DFT results

We ran r2SCAN meta-GGA on LaCo5Ge3 (Cmcm) and found that its zz component of the La electric-field-gradient tensor in its principal axis system is 4.46 ×10²¹ V/m², its η of the EFG at La is 0.59, its unsigned quadrupole coupling constant (QCC) of La is 22.2 MHz and its highest zero-field quadrupole resonance frequency of the La nuclei is 4.58 MHz. We ran HSE06 hybrid DFT on CePbN (P4/nmm) and found that its calculated energy band gap is 0.00 eV.